karrooite (MgTi2O5) [Cmcm]
functional: N12
cell volume V: 356.4 Å³
number of atoms in the cell: 32